| crystal | functional | remark | result |
|---|---|---|---|
| tetragonal MgGeP₂ (110)/hexagonal InGaO₃ (101̄2) stack | r²SCAN+rVV10 | - | interfacial work of separation 1.55 J/m²; shortest interatomic distance across the interface 1.58 angstrom; interface dipole barrier -0.62 eV |
| cubic ScNiSb (110)/orthorhombic LaGaO₃ (001) stack | r²SCAN+rVV10 | - | interfacial work of separation 1.85 J/m²; shortest interatomic distance across the interface 1.96 angstrom; interface dipole barrier 0.53 eV |
| trigonal La₂O₃ (0001)/rhombohedral MgAl₂Se₄ (0001) stack | r²SCAN+rVV10 | - | interfacial work of separation 0.422 J/m²; shortest interatomic distance across the interface 3.42 angstrom; interface dipole barrier 0.222 eV |
| F-43m ZnTe(110) on Fm-3m SrSe(100) | r²SCAN+rVV10 | - | interfacial work of separation 0.256 J/m²; shortest interatomic distance across the interface 2.55 angstrom; interface dipole barrier 0.971 eV |
| cubic BP (110)/monoclinic Cu₂SiSe₃ (010) stack | r²SCAN+rVV10 | - | interfacial work of separation 1.18 J/m²; shortest interatomic distance across the interface 2.03 angstrom; interface dipole barrier 0.53 eV |
| R-3m Ba3P2O8(0001) on P63/mmc MoTe2(0001) | r²SCAN+rVV10 | - | interfacial work of separation 0.281 J/m²; shortest interatomic distance across the interface 3.54 angstrom; interface dipole barrier -0.509 eV |
| orthorhombic TaB (010)/hexagonal InGaO₃ (101̄0) stack | r²SCAN+rVV10 | this method failed a lab check: work of separation | interfacial work of separation 2.93 J/m² |
| orthorhombic Si₂CN₄ (100)/tetragonal Ca₄As₂O (001) stack | r²SCAN+rVV10 | - | interfacial work of separation 1.28 J/m²; shortest interatomic distance across the interface 2.20 angstrom; interface dipole barrier 1.81 eV |
| cubic CaF₂ (110)/orthorhombic AlInN₂ (100) [wurtzite (11-20)] stack | r²SCAN+rVV10 | - | interfacial work of separation 1.21 J/m²; shortest interatomic distance across the interface 1.75 angstrom; interface dipole barrier -2.35 eV |
| Fm-3m Au(110) on P63mc AlN(11-20), fit 2 | r²SCAN+rVV10 | this method failed a lab check: work of separation | interfacial work of separation 1.45 J/m² |
| tetragonal ZnSnAs₂ (110)/cubic InAs (110) stack | r²SCAN+rVV10 | - | interfacial work of separation 1.44 J/m²; shortest interatomic distance across the interface 2.44 angstrom; interface dipole potential step 0.15 eV |
| monoclinic GdTaO₄ (001)/cubic Si (110) stack | r²SCAN+rVV10 | - | interfacial work of separation 1.21 J/m²; shortest interatomic distance across the interface 1.69 angstrom; interface dipole barrier -0.55 eV |
| trigonal BaMg₂Sb₂ (101̄1)/monoclinic As₂Te₃ (001) stack | r²SCAN+rVV10 | - | interfacial work of separation 0.50 J/m²; shortest interatomic distance across the interface 2.90 angstrom; interface dipole barrier -0.59 eV |
| tetragonal CdSnP₂ (100)/orthorhombic FeAs₂ (101) stack | r²SCAN+rVV10 | - | interfacial work of separation 1.55 J/m²; shortest interatomic distance across the interface 2.21 angstrom; interface dipole barrier 0.05 eV |
| Pt (001) bonded to Mg₂SiO₄ (100) (olivine type) | r²SCAN+rVV10 | this method failed a lab check: a work of adhesion's change between two substrates | interfacial work of separation 1.08 J/m²; work of adhesion (capped at twice the metal surface energy) 1.08 J/m²; contact angle 125 degrees |
| Cu(111) on Mo2N(100) (anti-anatase structure) | r²SCAN+rVV10 | - | interfacial work of separation 3.07 J/m²; work of adhesion (capped at twice the metal surface energy) 3.07 J/m²; contact angle 48.8 degrees; interfacial spacing d 2.31 angstrom |
| I4/mmm SrO2(001) on P4mm PbTiO3(100) | r²SCAN+rVV10 | - | interfacial work of separation 0.73 J/m²; shortest interatomic distance across the interface 2.01 angstrom; interface dipole barrier -0.60 eV |
| P63cm YInO3(11-20) on R-3m SrCN2(01-12) | r²SCAN+rVV10 | - | interfacial work of separation 0.965 J/m²; shortest interatomic distance across the interface 2.36 angstrom; interface dipole barrier 0.749 eV |
| cubic BaF₂ (110)/hexagonal BaAgSb (101̄0) stack, fit 2 | r²SCAN+rVV10 | - | interfacial work of separation 0.314 J/m²; shortest interatomic distance across the interface 2.37 angstrom; interface dipole barrier -0.870 eV |
| InSe (0001) [P6₃/mmc]/rhombohedral Sb₂TeSe₂ (0001) stack | r²SCAN+rVV10 | - | interfacial work of separation 0.28 J/m²; shortest interatomic distance across the interface 3.89 angstrom |
| Pb(111) on CaZrO3(001) (orthorhombic perovskite structure) | r²SCAN+rVV10 | this method failed a lab check: a work of adhesion's change between two substrates | interfacial work of separation 0.550 J/m²; work of adhesion (capped at twice the metal surface energy) 0.547 J/m²; contact angle 79.9 degrees |
| hexagonal LaZn₅ (112̄1)/hexagonal BaAgSb (101̄0) stack | r²SCAN+rVV10 | this method failed a lab check: work of separation | interfacial work of separation 1.10 J/m² |
| cubic MgO (100)/orthorhombic Pb₂OClF (010) stack | r²SCAN+rVV10 | - | interfacial work of separation 0.292 J/m²; shortest interatomic distance across the interface 2.70 angstrom; interface dipole barrier -0.124 eV |
| hexagonal Ti (101̄1)/orthorhombic BaTiO₃ (100) stack | r²SCAN+rVV10 | this method failed a lab check: work of separation | interfacial work of separation 3.34 J/m² |
| hexagonal Ru (101̄0)/trigonal Ni₂In₃ (101̄0) stack | r²SCAN+rVV10 | - | interfacial work of separation 4.42 J/m²; shortest interatomic distance across the interface 2.56 angstrom; contact potential difference Φ(Ru) − Φ(Ni₂In₃) 0.607 eV |
| cubic ThO₂ (110)/cubic SrF₂ (110) stack, fit 2 | r²SCAN+rVV10 | - | interfacial work of separation 2.02 J/m²; shortest interatomic distance across the interface 2.51 angstrom; interface dipole barrier 0.447 eV |
| cubic TiC (100)/tetragonal Nb₅Te₄ (110) stack | r²SCAN+rVV10 | - | interfacial work of separation 0.83 J/m²; shortest interatomic distance across the interface 2.20 angstrom; contact potential difference Φ(TiC) − Φ(Nb₅Te₄) 0.49 eV |
| Pmc21 ScAlN2(010) [wurtzite (10-10)] on P-3m1 Pr2O3(0001) | r²SCAN+rVV10 | - | interfacial work of separation 1.65 J/m²; shortest interatomic distance across the interface 2.01 angstrom; interface dipole barrier -0.316 eV |
| trigonal La₂O₂S (0001)/tetragonal LaOF (101) stack | r²SCAN+rVV10 | - | interfacial work of separation 1.79 J/m²; shortest interatomic distance across the interface 2.32 angstrom; interface dipole barrier -0.287 eV |
| cubic Ta (110)/orthorhombic BeO₂H₂ (101) stack, fit 2 | r²SCAN+rVV10 | this method failed a lab check: work of separation | interfacial work of separation 1.21 J/m² |
| TaFe₂Te₃ bilayer | r²SCAN+rVV10 | this method failed a lab check: work of separation | work of adhesion 0.338 J/m² |
| monoclinic SrSiO₃ (111̄)/tetragonal Ba₄As₂O (001) stack | r²SCAN+rVV10 | - | interfacial work of separation 0.56 J/m²; shortest interatomic distance across the interface 2.55 angstrom; interface dipole barrier -0.07 eV |